Tc2O3F2 [P-1] was studied in r2SCAN shifted to the HSE06 gap, where its computed onset above band gap equals 0.24 eV, its onset of direct absorption at 10 per μm equals 2.46 eV, its direct absorption at 589 nm equals 0.00 per μm and its efficiency of an ideal solar cell 0.5 μm thick by direct absorption equals 13.0 %.
Within r2SCAN+rVV10 shifted to the HSE06 gap, Tl3La2NpSe6 [C2/m] is found to have a computed onset above band gap of 0.04 eV and an onset of direct absorption at 10 per μm of 2.25 eV.